[r2SCAN+rVV10, averaged at 300 K] AgZnInF6 in R3, rhombohedral: mean hole effective mass mh* = 9.46 m_0